First-principles data

When orthorhombic lithium aluminum selenide (LiAlSe2) (space group Pna2_1, No. 33) (T = 300 K) is calculated with r2SCAN, the median heat-carrier MFP is 160 nm, the median phonon group velocity (heat-carrying modes) is 2.2 km s⁻¹ and the κ-weighted median phonon relaxation time is 62 ps.
When triclinic bismuth niobate (BiNbO4) (space group P-1, No. 2) (T = 300 K) is calculated with r2SCAN, the median heat-carrier MFP is 14 nm, the median phonon group velocity (heat-carrying modes) is 2.1 km s⁻¹ and the κ-weighted median phonon relaxation time is 6.7 ps.
We ran r²SCAN+rVV10 on orthorhombic HfMnBa2Se5 (space group Cmc2_1, No. 36) (T = 300 K) and found that its median heat-carrier MFP is 21 nm, its median phonon group velocity (heat-carrying modes) is 1.6 km s⁻¹ and its κ-weighted median phonon relaxation time is 12 ps.
When RbAs (space group P212121) (at 300 K) is calculated with r²SCAN+rVV10, the median heat-carrier MFP is 7.2 nm, the median phonon group velocity (heat-carrying modes) is 1.1 km s⁻¹ and the κ-weighted median phonon relaxation time is 5.8 ps.
When rhombohedral ordered In0.5Al0.5BO3 (space group R-3, No. 148) (T = 600 K) is calculated with r2SCAN, the median heat-carrier MFP is 28 nm, the median phonon group velocity (heat-carrying modes) is 4.1 km s⁻¹ and the κ-weighted median phonon relaxation time is 5.8 ps.
We ran r2SCAN on monoclinic palladium pyrophosphate (Pd2P2O7) (space group C2/c, No. 15) (T = 600 K) and found that its median heat-carrier MFP is 22 nm, its median phonon group velocity (heat-carrying modes) is 3.0 km s⁻¹ and its κ-weighted median phonon relaxation time is 6.4 ps.
We ran r2SCAN on hexagonal La4CaSi3O13 (space group P6_3, No. 173) (T = 300 K) and found that its median heat-carrier MFP is 24 nm, its median phonon group velocity (heat-carrying modes) is 2.9 km s⁻¹ and its κ-weighted median phonon relaxation time is 7.1 ps.
When Cd3ZnO4 (space group Pmn21) (at 300 K) is calculated with r2SCAN, the median heat-carrier MFP is 26 nm, the median phonon group velocity (heat-carrying modes) is 1.7 km s⁻¹ and the κ-weighted median phonon relaxation time is 15 ps.
When AgTaTeO6 (space group P-31c) (at 300 K) is calculated with r2SCAN, the median heat-carrier MFP is 8.1 nm, the median phonon group velocity (heat-carrying modes) is 2.1 km s⁻¹ and the κ-weighted median phonon relaxation time is 4.3 ps.
When tetragonal PdO (space group P42/mmc) (at 300 K) is calculated with r2SCAN, the median heat-carrier MFP is 130 nm, the median phonon group velocity (heat-carrying modes) is 3.1 km s⁻¹ and the κ-weighted median phonon relaxation time is 34 ps.
We ran r2SCAN on orthorhombic Lu3Gd5O12 (space group I2_12_12_1, No. 24) (T = 300 K) and found that its median heat-carrier MFP is 140 nm, its median phonon group velocity (heat-carrying modes) is 2.6 km s⁻¹ and its κ-weighted median phonon relaxation time is 45 ps.
When double perovskite SmSr2SbO6 (T = 600 K) is calculated with r2SCAN, the median heat-carrier MFP is 11 nm, the median phonon group velocity (heat-carrying modes) is 2.9 km s⁻¹ and the κ-weighted median phonon relaxation time is 3.5 ps.
We ran r2SCAN on AgSi2BO6 (space group C2/c) (at 600 K) and found that its median heat-carrier MFP is 1.3 nm, its median phonon group velocity (heat-carrying modes) is 3.2 km s⁻¹ and its κ-weighted median phonon relaxation time is 0.45 ps.
When orthorhombic NbCu3Te2Se2 (space group Cmm2, No. 35) (T = 600 K) is calculated with r²SCAN+rVV10, the median heat-carrier MFP is 41 nm, the median phonon group velocity (heat-carrying modes) is 1.9 km s⁻¹ and the κ-weighted median phonon relaxation time is 19 ps.
When rhombohedral SmRbO2 (space group R-3m, No. 166) (T = 300 K) is calculated with r2SCAN, the median heat-carrier MFP is 15 nm, the median phonon group velocity (heat-carrying modes) is 2.5 km s⁻¹ and the κ-weighted median phonon relaxation time is 7.6 ps.
We ran r²SCAN+rVV10 on TlAcI (space group R-3m) (at 300 K) and found that its median heat-carrier MFP is 34 nm, its median phonon group velocity (heat-carrying modes) is 1.1 km s⁻¹ and its κ-weighted median phonon relaxation time is 27 ps.